DFT (r2SCAN) gives orthorhombic InCu$_{6}$Ge (Pmm2, No. 25) an EFG tensor eigenvalue V$_{zz}$ for In of -2.06 ×10²¹ V/m², an EFG asymmetry (In) of 0.34, an In NQCC (absolute value) of 38.4 MHz, a position of the highest-frequency peak in the indium NQR spectrum of 6.34 MHz, an EFG tensor eigenvalue V$_{zz}$ for Ge of 2.85 ×10²¹ V/m² and an EFG asymmetry (Ge) of 0.80.